Compound, Symmetry, Functional, Result
cubic EuHg, Pm-3m, DFT (r2SCAN), Eu-projected spin moment magnitude from a calculation with spin-orbit coupling 6.89 Bohr magnetons
monoclinic Ca2LaMn4AmO12, Pm, r²SCAN+U, Mn-projected spin moment magnitude from a calculation with spin-orbit coupling 3.17 Bohr magnetons; Am-projected spin moment magnitude from a calculation with spin-orbit coupling 5.06 Bohr magnetons; net spin magnetic moment including spin–orbit interaction 19.82 μB per formula unit
triclinic NaFe2I2Br6, P-1, r²SCAN+U+rVV10, Fe-projected spin moment magnitude from a calculation with spin-orbit coupling 3.84 Bohr magnetons; I-projected spin moment magnitude from a calculation with spin-orbit coupling 0.15 Bohr magnetons
CsTlWCl6, P312, r²SCAN+U+rVV10, W-projected spin moment magnitude from a calculation with spin-orbit coupling 1.23 Bohr magnetons
orthorhombic MnPt2Zn2, Cmmm, DFT (r2SCAN), Mn-projected spin moment magnitude from a calculation with spin-orbit coupling 4.01 Bohr magnetons
PaBr2Cl, Imm2, r²SCAN+rVV10, Pa-projected spin moment magnitude from a calculation with spin-orbit coupling 1.37 Bohr magnetons
monoclinic TlEuMnS3, P21/m, DFT (r2SCAN), Eu-projected spin moment magnitude from a calculation with spin-orbit coupling 6.55 Bohr magnetons; Mn-projected spin moment magnitude from a calculation with spin-orbit coupling 3.76 Bohr magnetons
tetragonal FePt9Sn2, P4/mmm, DFT (r2SCAN), Fe-projected spin moment magnitude from a calculation with spin-orbit coupling 3.66 Bohr magnetons